DFT results

Re3S5Te (space group Cm, No. 8); r2SCAN+D3(BJ); average distance from Re to its 6 nearest neighbors: 2.450 Å